Calculated properties

According to DFT (r2SCAN), Pd2Cu9Zn5Sb2 in P4mm has a volume of the conventional unit cell (18 atoms) of 252.5 Å³.
According to r2SCAN+rVV10, KZnP in P-6m2 has a volume of the conventional unit cell (3 atoms) of 71.55 Å³.
According to rev-vdW-DF2, Se1 Sn2 Te1 in P4/mmm has a volume of the conventional unit cell of 119.8 Å³ and a number of formula units Z of 1.
According to DFT (r2SCAN), Heusler Rh2ZrSn in Fm-3m has a volume of the conventional unit cell (16 atoms) of 272.8 Å³.
At the DFT (r2SCAN) level, Ba2CuTaTe5 (barium copper tantalum telluride) in P1 shows a volume of the conventional unit cell of 2466 Å³ and a number of formula units Z of 8.
At the hybrid DFT (HSE06) level, Mg3AlN3 (magnesium aluminum nitride) in P4/mmm shows a volume of the conventional unit cell of 83.37 Å³ and a number of atoms in the cell of 7.
At the DFT (LDA) level, barite-type KClO4 shows a volume of the conventional unit cell (Z = 4) of 324.2 Å³.
At the rev-vdW-DF2 level, Ge2SeS in Pm shows a volume of the conventional unit cell of 88.12 Å³ and a number of formula units Z of 1.
According to AM05, MgIn in P4/mmm has a volume of the conventional unit cell of 45.47 Å³ and a number of formula units Z of 1.
At the DFT (r2SCAN) level, AlSi6 (aluminum silicide) in R-3m shows a volume of the conventional unit cell (hexagonal axes, 168 atoms) of 3419 Å³.
According to r2SCAN+rVV10, Mg5Se3 (magnesium selenide) in P-3m1 has a volume of the conventional unit cell (Z = 1) of 194.8 Å³ and a volume per atom of 24.35 Å³.
At the PET-OMAD-S+D3(BJ) (machine-learned potential) level, BaMgHfSe4 (barium magnesium hafnium selenide) in P4/nbm shows a volume of the conventional unit cell (Z = 2) of 408.9 Å³.
According to BLYP, CoNi3Ge4 (cobalt nickel germanide) in R3 has a volume of the conventional unit cell (hexagonal axes, Z = 3) of 349.6 Å³ and a volume per atom of 14.57 Å³.
According to hybrid DFT (HSE06), Cd1 F8 H4 Mg1 in F222 has a volume of the conventional unit cell of 530.4 Å³ and a number of formula units Z of 4.
According to DFT (PBEsol), TiNb7 in I4/mmm has a volume of the conventional unit cell (Z = 2) of 277.9 Å³.
According to DFT (r2SCAN), the Zr-Ta-Ga compound Zr3Ta2Ga3 in P63/mcm has a volume of the conventional unit cell (Z = 2) of 300.2 Å³.
According to r2SCAN-L, chalcopyrite CuAlTe2 has a volume of the conventional unit cell of 437.8 Å³ and a number of formula units Z of 4.
At the PET-OMat-S (machine-learned potential) level, the Ba-Fe-Cu-Ga compound Ba2Fe3CuGa10 in Cm shows a volume of the conventional unit cell of 618.8 Å³ and a number of atoms in the cell of 32.
At the PET-OMAD-S (machine-learned potential) level, the Au-In-Ag compound AuIn2Ag2 in Fmm2 shows a volume of the conventional unit cell (20 atoms) of 385.9 Å³.
At the DFT (PBEsol) level, TaRhCo in P63/mmc shows a volume of the conventional unit cell (6 atoms) of 80.98 Å³.
At the DFT (PBEsol) level, LaPd2Ge2 (lanthanum palladium germanide) in I4/mmm shows a volume of the conventional unit cell of 190.2 Å³ and a number of formula units Z of 2.
According to r2SCAN+rVV10, KPb3SbTe5 in C2/m has a volume of the conventional unit cell (Z = 4) of 1394 Å³ and a volume per atom of 34.86 Å³.
At the DFT (PBEsol) level, Sr3VMnO8 in R3m shows a volume of the conventional unit cell (hexagonal axes) of 533.7 Å³, a number of atoms in the cell of 39 and a volume per atom of 13.68 Å³.
According to DFT (LDA), PdTe2 in Pa-3 has a volume of the conventional unit cell of 277.7 Å³ and a number of atoms in the cell of 12.
At the DFT (PBEsol) level, the Bi-Cu-Sn compound Bi3Cu3Sn2 in Pmm2 shows a volume of the conventional unit cell of 181.2 Å³ and a number of formula units Z of 1.
At the DFT (PBEsol) level, KLaNb2O6 (potassium lanthanum niobium oxide) in P4/mmm shows a volume of the conventional unit cell (10 atoms) of 131.9 Å³.
At the MACE-MPA-0 (machine-learned potential) level, TaTi2C3 in Immm shows a volume of the conventional unit cell of 126.2 Å³, a number of formula units Z of 2 and a volume per atom of 10.51 Å³.
According to PET-MAD-S 1.6+D3(BJ) (machine-learned potential), Ag2TiCl6 (silver titanium chloride) in R-3 has a volume of the conventional unit cell (hexagonal axes) of 614.4 Å³ and a number of formula units Z of 3.
According to rev-vdW-DF2, Bi4 S1 Se2 in C2/m has a volume of the conventional unit cell of 417.5 Å³ and a number of atoms in the cell of 14.
According to PET-OMat-S (machine-learned potential), Ag2FeSnSe4 (silver iron tin selenide) in Pmn21 (remark: not the ground state) has a volume of the conventional unit cell of 430.4 Å³ and a number of formula units Z of 2.
According to DFT (PBE), Ag3V5P6 (silver vanadium phosphide) in I-43m has a volume of the conventional unit cell (56 atoms) of 1040 Å³.
At the hybrid DFT (HSE06) level, the Cu-In-Sn compound Cu3In2Sn3 in R-3m (remark: doubtful: it relaxed to a cell whose proportions differ from the given one's by over 8%) shows a volume of the conventional unit cell (hexagonal axes, 24 atoms) of 501.1 Å³ and a volume per atom of 20.88 Å³.